compound, symmetry, case, lab value, functional, remark, result
ordered Rb0.5Li0.5BeCl3, R-3, -, -, r²SCAN+rVV10, -, energy above hull 75 meV/atom; cohesive energy 3.68 eV/atom; density 2.10 g/cm³
Mg, Im-3m, "(100) surface, ending in Mg over Mg", Mg (P63/mmc): mean surface energy 0.79 J/m², r²SCAN, -, surface energy 0.80 J/m2
CuK5Sb2, R-3m, -, -, HSE06 + SOC, -, undoped Seebeck coefficient (900 K) -696 μV/K
In3IrMg4, P4/mmm, -, -, r²SCAN, -, bulk modulus 58 GPa
(10-11) Zr2Mg surface, C2/m, film 8.2 angstroms in thickness, -, GGA-PBEsol, -, surface energy 1.43 J/m2
ZrAu4Zn3, R-3m, -, -, r²SCAN, -, elastic constant (C11) 204 GPa; elastic constant (C12) 112 GPa; elastic constant (C13) 111 GPa; elastic constant (C33) 132 GPa; elastic constant (C44) 28.4 GPa; elastic constant (C14) -18.2 GPa
BaH2TeO2F4, Pmn21, holes, -, r²SCAN + SOC, "The holes are so heavy that they may hop rather than move in bands, which the calculation assumes", highest power factor over relaxation time (300 K) 7.2 ×10¹⁰ W/(m K² s); highest power factor over relaxation time (600 K) 7.3 ×10¹⁰ W/(m K² s); highest power factor over relaxation time (900 K) 6.3 ×10¹⁰ W/(m K² s)
Ga2Pt2CoMnTi2, P-4m2, -, -, r²SCAN, -, "sizes of spin moments (with spin-orbit coupling, Ti) 0.26 μB; sizes of spin moments (with spin-orbit coupling, Mn) 3.43 μB; sizes of spin moments (with spin-orbit coupling, Co) 1.71 μB; net spin moment (with spin-orbit coupling) 1.28 μB per formula unit"
SrPd3Sb5, P6/mmm, no spin, -, r²SCAN, -, density 7.28 g/cm³; cohesive energy 3.34 eV/atom; states at Fermi level 0.518 per eV per atom
(11-20) alpha-AlF3 surface, -, -, -, r²SCAN, -, surface energy 1.12 J/m2
TiSr6O8, Fm-3m, -, -, r²SCAN, -, mean Bader charge (Sr) 1.55 e; mean Bader charge (Ti) 2.30 e; mean Bader charge (O) -1.45 e
C12H11CdN9O3, C2, -, -, HSE, -, calculated band gap 3.86 eV
GaCu2CoSc4, R-3m, +2.4% equibiaxial strain in (10-10), -, r²SCAN, -, volume 17.3 Å³/atom
matlockite-type BaFI, P4/nmm, -, -, DFT-LDA, -, mean electron mass 0.42 m_e
RbFeO2, P212121, -, -, r²SCAN+U, -, density 4.26 g/cm³
corundum-type In2O3, -, 300 K, -, r²SCAN, -, cubic forces at classical thermal displacements percent of harmonic 16; four phonon percent of heat carrying phonons scattering 4; tunnelling percent of conductivity 2
Y3PrS6, P21/m, -, -, "a photodiode's simulation (drift-diffusion, with HSE06's gap and AMSET on r²SCAN's bands)", -, photodiode bandwidth 12.46 GHz; bandwidth-efficiency product 11.59 GHz; saturation current density 2906.8 A/cm²
SnPtBaGe2, I4mm, -, -, r²SCAN, -, shear modulus 37.7 GPa; Young's modulus 97.5 GPa; Poisson ratio 0.29; density 8.42 g/cm³; hydrostatic bulk modulus 79.1 GPa; universal anisotropy index 0.02
Pt2ZrS2Se4, Cm, "freestanding sheet, 4-layer", -, HSE06+D3, -, cleavage energy 0.32 J/m2
Au4Sc2YSi4, Immm, -, -, r²SCAN, -, states at the Fermi level 0.21 per eV per atom
NbInBiO6, P42nm, -, -, r²SCAN, -, calculated band gap with spin-orbit coupling 0.00 eV
Pt9RhNi2, P4/mmm, -, -, r²SCAN, -, states at the Fermi level per eV per atom of its element (Ni 3d) 1.73; states at the Fermi level per eV per atom of its element (Rh 4d) 1.16; states at the Fermi level per eV per atom of its element (Pt 5d) 0.97
Au4HfSc3, R-3m, -, -, r²SCAN, -, field gradient Vzz (Hf) -0.08 ×10²¹ V/m²; field gradient's asymmetry (Hf) 0.00; quadrupole coupling size (Hf) 6.57 MHz; highest NQR line (Hf) 1.41 MHz
ZnHg6S2Se5, R3m, shear strain of +3.38% between the [0001] and [1-100] directions, -, r²SCAN, without LO-TO splitting, top optical phonon 259 cm-1
Mo(110) on Ta3N5(011) (pseudobrookite structure), -, -, -, r²SCAN+rVV10, this method failed its lab check, work of separation 2.58 J/m²; work of adhesion (at most twice the metal's surface energy) 2.58 J/m²; contact angle 104 degrees
Cu2Sn3Cl8, C2/m, -, -, r²SCAN+rVV10, -, volume 25.9 Å³/atom
"cubic InP (111)A on a cubic GaAs (111)B substrate, fit 3", -, -, the interface of InP with GaAs: conduction band offset 0.43 eV (in size), r²SCAN+rVV10 with HSE06 band edges, -, valence offset (film less substrate) -0.313 eV; conduction offset (film less substrate) -0.237 eV
ZnPdNa, Pmmm, -, -, r²SCAN, -, net moment 0.00 μB/atom
CuC2NH2Br, P-1, -2.4% equibiaxial strain in (010), -, DSH+SOC, -, calculated band gap 3.35 eV
"tetragonal Ga2AsP (112) [zincblende (110)] on a tetragonal InGaP2 (100) [zincblende (110)] substrate, fit 4", -, -, -, r²SCAN+rVV10, not checked against measurements, valence offset (film less substrate) 0.12 eV; conduction offset (film less substrate) 0.13 eV
Mn2EuO5, Pbam, -, -, r²SCAN+U, -, magnetisation 1.67 T; spin polarisation at Fermi level 100 %
InTlF4, C2/c, -, -, r²SCAN, -, mean Bader charge (Tl) 0.89 e; mean Bader charge (In) 2.21 e; mean Bader charge (F) -0.77 e